Calculated properties

Hf2Al3Ge3 (P-4m2)
functional: r2SCAN
states at the Fermi level per eV per atom of its element (Hf 5d): 0.58
states at the Fermi level per eV per atom of its element (Al 3p): 0.16
states at the Fermi level per eV per atom of its element (Ge 4s): 0.072
states at the Fermi level per eV per atom of its element (Ge 4p): 0.27

Ca1 Ga2 Pd1 (#63)
functional: r2SCAN
states at the Fermi level per eV per atom of its element (Ca 3d): 0.31
states at the Fermi level per eV per atom of its element (Pd 4d): 0.19
states at the Fermi level per eV per atom of its element (Ga 4s): 0.061
states at the Fermi level per eV per atom of its element (Ga 4p): 0.46

Au1 Hf4 Pd1 (#123)
functional: r2SCAN
states at the Fermi level per eV per atom of its element (Hf 5d): 0.63
states at the Fermi level per eV per atom of its element (Pd 4d): 0.33
states at the Fermi level per eV per atom of its element (Au 5d): 0.11

Nb5 Sn1 (#65)
functional: r2SCAN
states at the Fermi level per eV per atom of its element (Nb 4d): 0.82
states at the Fermi level per eV per atom of its element (Sn 5s): 0.020
states at the Fermi level per eV per atom of its element (Sn 5p): 0.23

Ga4 In1 Mg1 (#216)
functional: r2SCAN
states at the Fermi level per eV per atom of its element (In 5s): 0.19
states at the Fermi level per eV per atom of its element (In 5p): 0.35
states at the Fermi level per eV per atom of its element (Ga 4s): 0.12
states at the Fermi level per eV per atom of its element (Ga 4p): 0.34

As1 La4 Se3 (#139)
functional: r²SCAN+rVV10
states at the Fermi level per eV per atom of its element (La 5d): 0.72
states at the Fermi level per eV per atom of its element (La 4f): 0.17
states at the Fermi level per eV per atom of its element (As 4s): 0.003
states at the Fermi level per eV per atom of its element (As 4p): 0.099
states at the Fermi level per eV per atom of its element (Se 4p): 0.057

Mn1 Nb4 Si3 (#140)
functional: r2SCAN
states at the Fermi level per eV per atom of its element (Nb 4d): 0.40
states at the Fermi level per eV per atom of its element (Mn 3d): 0.48
states at the Fermi level per eV per atom of its element (Si 3p): 0.075

Y2TaIr4Ga3 (P-4m2)
functional: r2SCAN
states at the Fermi level per eV per atom of its element (Y 4d): 0.67
states at the Fermi level per eV per atom of its element (Ta 5d): 0.95
states at the Fermi level per eV per atom of its element (Ir 5d): 0.37
states at the Fermi level per eV per atom of its element (Ga 4s): 0.050
states at the Fermi level per eV per atom of its element (Ga 4p): 0.35